When PbSnTe2 [R-3m] is calculated with AMSET without the carriers' screening of phonons (r²SCAN's bands fitted to HSE06's, with spin-orbit coupling), the μ$_{n}$ at 900 K from AMSET is 178 cm2/V·s, the maximum n-type power factor at 900 K (AMSET) is 35.2 μW/(cm K²), the n-type Seebeck coefficient S (10¹⁹ cm⁻³, 900 K, AMSET) is -102 uV/K, the peak n-type ZT at 900 K with an assumed lattice thermal conductivity is 0.52, the μ$_{e}$ (AMSET, 900 K, second-best axis) is 165 cm2/V·s and the inverse electron lifetime due to polar phonons in the impurity-free crystal at 900 K is 83.6 per ps.